LaHfZn17 [R3m]
functional: DFT (r2SCAN)
ε1 at 633 nm: -0.19
ε2 at 633 nm: 33

V4AuGeN2 [P-6m2]
functional: DFT (r2SCAN)
ε1 at 633 nm: -3.8
ε2 at 633 nm: 25

MgSc2Se3 [Immm]
functional: DFT (r2SCAN)
ε1 at 633 nm: -1.2
ε2 at 633 nm: 2.1

Ca2Pt6Si3 [P-62m]
functional: DFT (r2SCAN)
ε1 at 633 nm: -0.89
ε2 at 633 nm: 19

Y2IrPd3In2 [P3m1]
functional: DFT (r2SCAN)
ε1 at 633 nm: -4.9
ε2 at 633 nm: 13

rhodplumsite (Rh3Pb2S2)
functional: DFT (r2SCAN)
ε1 at 633 nm: -1.2
ε2 at 633 nm: 15

ScMgGaSn [Pmmm]
functional: DFT (r2SCAN)
ε1 at 633 nm: -8.9
ε2 at 633 nm: 25

PdZn2Al [P63/mmc]
functional: DFT (r2SCAN)
ε1 at 633 nm: -0.20
ε2 at 633 nm: 14

Sc2MgPd9 [P4/mmm]
functional: DFT (r2SCAN)
ε1 at 633 nm: 16
ε2 at 633 nm: 19

Lu3NiRh2 [P4/mmm]
functional: DFT (r2SCAN)
ε1 at 633 nm: -5.5
ε2 at 633 nm: 9.6

SrPtRuO6 [P312]
functional: DFT (r2SCAN)
ε1 at 633 nm: 1.7
ε2 at 633 nm: 1.1

Ba2Pt6InGe [C2/m]
functional: DFT (r2SCAN)
ε1 at 633 nm: 3.1
ε2 at 633 nm: 20

NdRuAsO [P4/nmm]
functional: DFT (r2SCAN)
ε1 at 633 nm: 15
ε2 at 633 nm: 15

Sr3Ag9Al2 [Immm]
functional: DFT (r2SCAN)
ε1 at 633 nm: -14
ε2 at 633 nm: 13

CaSc2Cu9 [R-3m]
functional: DFT (r2SCAN)
ε1 at 633 nm: -11
ε2 at 633 nm: 12

Sc2GeP [Cmcm]
functional: DFT (r2SCAN)
ε1 at 633 nm: 9.4
ε2 at 633 nm: 14

La3YIn12 [P4/mmm]
functional: DFT (r2SCAN)
ε1 at 633 nm: -19
ε2 at 633 nm: 24

Sr2MgNi4Sn3 [P-4m2]
functional: DFT (r2SCAN)
ε1 at 633 nm: -4.9
ε2 at 633 nm: 11

Sc2CO [R-3m]
functional: DFT (r2SCAN)
ε1 at 633 nm: 8.9
ε2 at 633 nm: 7.5

CaAuBi [R3m]
functional: r2SCAN+rVV10
ε1 at 633 nm: 6.9
ε2 at 633 nm: 17

CaMg2In8 [C2/m]
functional: DFT (r2SCAN)
ε1 at 633 nm: -34
ε2 at 633 nm: 21

Mg14NiCu [Amm2]
functional: DFT (r2SCAN)
ε1 at 633 nm: -32
ε2 at 633 nm: 18

PdSbTe [P21/c]
functional: r2SCAN+rVV10
ε1 at 633 nm: 3.6
ε2 at 633 nm: 23

Nb6GaSb [Pm-3]
functional: DFT (r2SCAN)
ε1 at 633 nm: 1.2
ε2 at 633 nm: 26